DFT results

crystal	space group	functional	result
CsLi2Sb	Fm-3m	r2SCAN+rVV10	cell volume V (16 atoms) 446.2 Å³
W5Mo2	Fmmm	r2SCAN	unit cell volume 443.4 Å³; number of formula units Z 4
Rh3Mg2In	P4/mmm	HSE12	cell volume 90.90 Å³; number of atoms in the cell 6
AlTe	C2/m	HSE06	unit cell volume 98.24 Å³; number of atoms in the cell 4